{"formula": "tetragonal barium silver gallium telluride (BaAg2GaTe4)", "sg": "#121", "xc": "r2SCAN+rVV10", "absorption of a small sphere in water (400 to 700 nm) [μm²/μm³]": 7.4, "absorption of a small sphere in water (700 to 1350 nm) [μm²/μm³]": 4.8}
{"formula": "monoclinic Pt-Au-Zn compound Pt2AuZn6", "sg": "#12", "xc": "r2SCAN", "absorption of a small sphere in water (400 to 700 nm) [μm²/μm³]": 19, "absorption of a small sphere in water (700 to 1350 nm) [μm²/μm³]": 3.6}
{"formula": "monoclinic Mg-Pt-Zn compound Mg2PtZn6", "sg": "#12", "xc": "r2SCAN", "absorption of a small sphere in water (400 to 700 nm) [μm²/μm³]": 13, "absorption of a small sphere in water (700 to 1350 nm) [μm²/μm³]": 3.2}
{"formula": "monoclinic TiSbS4", "sg": "#12", "xc": "r2SCAN+rVV10", "absorption of a small sphere in water (400 to 700 nm) [μm²/μm³]": 13, "absorption of a small sphere in water (700 to 1350 nm) [μm²/μm³]": 4.9}
{"formula": "monoclinic hafnium zirconium selenide (HfZr2Se4)", "sg": "#12", "xc": "r2SCAN", "absorption of a small sphere in water (400 to 700 nm) [μm²/μm³]": 16, "absorption of a small sphere in water (700 to 1350 nm) [μm²/μm³]": 8.3}
{"formula": "tetragonal lanthanum rhodium palladium boride (La2Rh2Pd4B)", "sg": "#123", "xc": "r2SCAN", "absorption of a small sphere in water (400 to 700 nm) [μm²/μm³]": 11, "absorption of a small sphere in water (700 to 1350 nm) [μm²/μm³]": 2.6}
{"formula": "Th2Pd", "sg": "I4/mcm", "xc": "r2SCAN", "absorption of a small sphere in water (400 to 700 nm) [μm²/μm³]": 13, "absorption of a small sphere in water (700 to 1350 nm) [μm²/μm³]": 2.8}
{"formula": "Ag2SbSe2S", "sg": "Cmc21", "xc": "r2SCAN+rVV10", "absorption of a small sphere in water (400 to 700 nm) [μm²/μm³]": 6.0, "absorption of a small sphere in water (700 to 1350 nm) [μm²/μm³]": 13}
{"formula": "NaAu4Ga2", "sg": "P21/c", "xc": "r2SCAN", "absorption of a small sphere in water (400 to 700 nm) [μm²/μm³]": 16, "absorption of a small sphere in water (700 to 1350 nm) [μm²/μm³]": 3.5}
{"formula": "orthorhombic Y-Ir-Ga compound Y2Ir2Ga", "sg": "#71", "xc": "r2SCAN", "absorption of a small sphere in water (400 to 700 nm) [μm²/μm³]": 15, "absorption of a small sphere in water (700 to 1350 nm) [μm²/μm³]": 5.9}
{"formula": "orthorhombic lanthanum nickel carbide (La4Ni2C5)", "sg": "#25", "xc": "r2SCAN", "absorption of a small sphere in water (400 to 700 nm) [μm²/μm³]": 17, "absorption of a small sphere in water (700 to 1350 nm) [μm²/μm³]": 5.4}
{"formula": "tetragonal Y-V-Ru compound YVRu2", "sg": "#123", "xc": "r2SCAN", "absorption of a small sphere in water (400 to 700 nm) [μm²/μm³]": 8.6, "absorption of a small sphere in water (700 to 1350 nm) [μm²/μm³]": 3.1}
{"formula": "rhombohedral indium tin selenide (InSnSe2)", "sg": "#166", "xc": "r2SCAN+rVV10", "absorption of a small sphere in water (400 to 700 nm) [μm²/μm³]": 9.0, "absorption of a small sphere in water (700 to 1350 nm) [μm²/μm³]": 8.4}
{"formula": "tetragonal Nb2Ru5GeB2", "sg": "#127", "xc": "r2SCAN", "absorption of a small sphere in water (400 to 700 nm) [μm²/μm³]": 7.6, "absorption of a small sphere in water (700 to 1350 nm) [μm²/μm³]": 2.6}
{"formula": "orthorhombic Ag2HgGeO4", "sg": "#42", "xc": "r2SCAN", "absorption of a small sphere in water (400 to 700 nm) [μm²/μm³]": 6.5, "absorption of a small sphere in water (700 to 1350 nm) [μm²/μm³]": 3.7}
{"formula": "monoclinic Au-Zn-Bi compound Au2ZnBi", "sg": "#11", "xc": "r2SCAN", "absorption of a small sphere in water (400 to 700 nm) [μm²/μm³]": 13, "absorption of a small sphere in water (700 to 1350 nm) [μm²/μm³]": 3.3}
{"formula": "tetragonal barium ruthenium zinc nitride (Ba2RuZnN)", "sg": "#123", "xc": "r2SCAN+rVV10", "absorption of a small sphere in water (400 to 700 nm) [μm²/μm³]": 33, "absorption of a small sphere in water (700 to 1350 nm) [μm²/μm³]": 5.5}
{"formula": "γ-CuTi-type ZrAg", "xc": "r2SCAN", "absorption of a small sphere in water (400 to 700 nm) [μm²/μm³]": 12, "absorption of a small sphere in water (700 to 1350 nm) [μm²/μm³]": 4.5}
{"formula": "tetragonal lanthanum chromium iron carbide (LaCrFeC2)", "sg": "#119", "xc": "r2SCAN", "absorption of a small sphere in water (400 to 700 nm) [μm²/μm³]": 19, "absorption of a small sphere in water (700 to 1350 nm) [μm²/μm³]": 5.7}
{"formula": "orthorhombic Y2SiAs", "sg": "#63", "xc": "r2SCAN", "absorption of a small sphere in water (400 to 700 nm) [μm²/μm³]": 11, "absorption of a small sphere in water (700 to 1350 nm) [μm²/μm³]": 6.1}
{"formula": "hexagonal Y4InC2Bi", "sg": "#187", "xc": "r2SCAN", "absorption of a small sphere in water (400 to 700 nm) [μm²/μm³]": 24, "absorption of a small sphere in water (700 to 1350 nm) [μm²/μm³]": 6.5}
{"formula": "La3Al2Ge2", "sg": "C2/m", "xc": "r2SCAN", "absorption of a small sphere in water (400 to 700 nm) [μm²/μm³]": 15, "absorption of a small sphere in water (700 to 1350 nm) [μm²/μm³]": 5.7}
{"formula": "trigonal barium bismuth indium oxide (Ba3Bi2InO9)", "sg": "#164", "xc": "r2SCAN", "absorption of a small sphere in water (400 to 700 nm) [μm²/μm³]": 7.3, "absorption of a small sphere in water (700 to 1350 nm) [μm²/μm³]": 17}
{"formula": "cubic Nb-Fe-Sn compound NbFe4Sn", "sg": "#216", "xc": "r2SCAN", "absorption of a small sphere in water (400 to 700 nm) [μm²/μm³]": 12, "absorption of a small sphere in water (700 to 1350 nm) [μm²/μm³]": 3.5}
{"formula": "orthorhombic NbNi2TeSe", "sg": "#62", "xc": "r2SCAN+rVV10", "absorption of a small sphere in water (400 to 700 nm) [μm²/μm³]": 13, "absorption of a small sphere in water (700 to 1350 nm) [μm²/μm³]": 3.9}
{"formula": "tetragonal thallium silver indium selenide (TlAg2InSe4)", "sg": "#82", "xc": "r2SCAN+rVV10", "absorption of a small sphere in water (400 to 700 nm) [μm²/μm³]": 12, "absorption of a small sphere in water (700 to 1350 nm) [μm²/μm³]": 4.0}
{"formula": "La2CuAu3Al4", "sg": "P-4m2", "xc": "r2SCAN", "absorption of a small sphere in water (400 to 700 nm) [μm²/μm³]": 23, "absorption of a small sphere in water (700 to 1350 nm) [μm²/μm³]": 6.2}
{"formula": "orthorhombic Y-Ni-Rh-Al compound Y2NiRhAl", "sg": "#44", "xc": "r2SCAN", "absorption of a small sphere in water (400 to 700 nm) [μm²/μm³]": 18, "absorption of a small sphere in water (700 to 1350 nm) [μm²/μm³]": 5.7}
{"formula": "monoclinic La-Ru compound La2Ru", "sg": "#12", "xc": "r2SCAN+rVV10", "absorption of a small sphere in water (400 to 700 nm) [μm²/μm³]": 13, "absorption of a small sphere in water (700 to 1350 nm) [μm²/μm³]": 4.5}
{"formula": "monoclinic Ag-Au-In compound Ag6Au3In2", "sg": "#12", "xc": "r2SCAN", "absorption of a small sphere in water (400 to 700 nm) [μm²/μm³]": 25, "absorption of a small sphere in water (700 to 1350 nm) [μm²/μm³]": 1.4}
{"formula": "tetragonal Mg-Au-Zn compound Mg2Au6Zn", "sg": "#136", "xc": "r2SCAN", "absorption of a small sphere in water (400 to 700 nm) [μm²/μm³]": 21, "absorption of a small sphere in water (700 to 1350 nm) [μm²/μm³]": 1.7}
{"formula": "rhombohedral Y-Ni-Zn compound Y2Ni5Zn12", "sg": "#166", "xc": "r2SCAN", "absorption of a small sphere in water (400 to 700 nm) [μm²/μm³]": 20, "absorption of a small sphere in water (700 to 1350 nm) [μm²/μm³]": 4.2}